tetragonal MgPt4PdSb [P4/mmm] | SCAN (remark: doubtful: it includes the strain energy of another functional's geometry) | E_f -0.6 eV per atom
Li2Sr3Zn2P4 [P-3m1] | r2SCAN | me* 0.20 m_0